- barium titanium arsenide Ba2TiAs3 (space group #63): r²SCAN+rVV10 distance to the convex hull 0.0 meV atom⁻¹, atomization energy per atom 4.35 eV atom⁻¹, electronic DOS g(EF) 0.28 per eV per atom, unenhanced Sommerfeld coefficient γ 3.96 mJ/(mol K²), D_calc 5.36 g/cm^3
- Cd2BeSTe2 (space group #8): GGA-PBEsol lowest ω_opt(Γ) (< 0 if imaginary) 45.52 cm-1, mean coefficient of linear thermal expansion at room temperature 6.331 10⁻⁶/K, overall Grueneisen parameter (T = 300 K) 0.699, Cp (300 K) 137.22 J/(mol K), entropy at 298.15 K 222.90 J/(mol K)
- U2Ru2Sn intermetallic (space group #127): r²SCAN distance to the convex hull 14 meV atom⁻¹, atomization energy per atom 5.72 eV atom⁻¹, electronic DOS g(EF) 0.97 per eV per atom, unenhanced Sommerfeld coefficient γ 11.40 mJ/(mol K²), D_calc 13.1 g/cm^3, formation energy E_f calculated with spin–orbit coupling (SOC) -0.416 eV atom⁻¹
- strontium manganese nitride Sr3MnN3 (space group #176): r²SCAN S_vib at 50 K 17.5 J/(mol K), S_vib at 100 K 60.2 J/(mol K), S_vib at 200 K 136.5 J/(mol K), S_vib at 298 K 192.5 J/(mol K), S_vib at 600 K 304.5 J/(mol K), S_vib at 1000 K 392.0 J/(mol K)
- barium nickel germanide BaNi2Ge2 (space group #139): r²SCAN distance to the convex hull 32 meV atom⁻¹, atomization energy per atom 4.31 eV atom⁻¹, electronic DOS g(EF) 0.52 per eV per atom, unenhanced Sommerfeld coefficient γ 6.15 mJ/(mol K²), D_calc 6.54 g/cm^3
- Cu5Zn7In intermetallic (space group #44): r²SCAN distance to the convex hull 67 meV atom⁻¹, atomization energy per atom 2.53 eV atom⁻¹, electronic DOS g(EF) 0.16 per eV per atom, unenhanced Sommerfeld coefficient γ 4.8 mJ/(mol K²), D_calc 8.22 g/cm^3
- DySBr (space group #59): r²SCAN+rVV10 isochoric heat capacity CV at T = 50 K 28.5 J/(mol K), isochoric heat capacity CV at T = 100 K 50.7 J/(mol K), isochoric heat capacity CV at T = 200 K 66.3 J/(mol K), isochoric heat capacity CV at T = 298 K 70.8 J/(mol K), isochoric heat capacity CV at T = 600 K 73.8 J/(mol K), isochoric heat capacity CV at T = 1000 K 74.4 J/(mol K)
- strontium zinc gallium silicide SrZnGa2Si (space group #44): r²SCAN distance to the convex hull 29 meV atom⁻¹, atomization energy per atom 3.11 eV atom⁻¹, electronic DOS g(EF) 0.20 per eV per atom, unenhanced Sommerfeld coefficient γ 2.40 mJ/(mol K²), D_calc 5.32 g/cm^3
- Co2Rh3Pt2 (space group C2/m): PBEsol+DMFT electronic specific heat coefficient 74.34 mJ/(mol K²)
- VNi4Pt4 intermetallic (space group #1): r²SCAN distance to the convex hull 55 meV atom⁻¹, atomization energy per atom 5.35 eV atom⁻¹, electronic DOS g(EF) 0.98 per eV per atom, unenhanced Sommerfeld coefficient γ 20.79 mJ/(mol K²), D_calc 15.08 g/cm^3, formation energy E_f calculated with spin–orbit coupling (SOC) -0.230 eV atom⁻¹
- Hf2Sn intermetallic (space group #194): r²SCAN, harmonic, at constant volume r2SCAN harmonic phonon heat capacity at 298 K 72.6 J/(mol K)
- CrFeCoAl (space group F-43m): r²SCAN distance to the convex hull 173 meV atom⁻¹, atomization energy per atom 4.22 eV atom⁻¹, electronic DOS g(EF) 0.15 per eV per atom, unenhanced Sommerfeld coefficient γ 1.40 mJ/(mol K²), D_calc 6.80 g/cm^3
- Ca2Pd5InGe2 (space group P4/mbm): r²SCAN distance to the convex hull 71 meV atom⁻¹, atomization energy per atom 4.16 eV atom⁻¹, electronic DOS g(EF) 0.38 per eV per atom, unenhanced Sommerfeld coefficient γ 8.9 mJ/(mol K²), D_calc 7.89 g/cm^3
- palladium telluride Pd13Te2 (space group #2): r²SCAN distance to the convex hull 19 meV atom⁻¹, atomization energy per atom 4.00 eV atom⁻¹, electronic DOS g(EF) 0.66 per eV per atom, unenhanced Sommerfeld coefficient γ 23.4 mJ/(mol K²), D_calc 11.44 g/cm^3, formation energy E_f calculated with spin–orbit coupling (SOC) -0.142 eV atom⁻¹
- MnRhAs2 (space group Pmc21): r²SCAN distance to the convex hull 74 meV atom⁻¹, atomization energy per atom 4.05 eV atom⁻¹, electronic DOS g(EF) 0.41 per eV per atom, unenhanced Sommerfeld coefficient γ 3.84 mJ/(mol K²), D_calc 8.03 g/cm^3
- Y3HfRu4 intermetallic (space group #123): r²SCAN distance to the convex hull 29 meV atom⁻¹, atomization energy per atom 5.92 eV atom⁻¹, electronic DOS g(EF) 0.52 per eV per atom, unenhanced Sommerfeld coefficient γ 9.76 mJ/(mol K²), D_calc 9.40 g/cm^3, formation energy E_f calculated with spin–orbit coupling (SOC) -0.436 eV atom⁻¹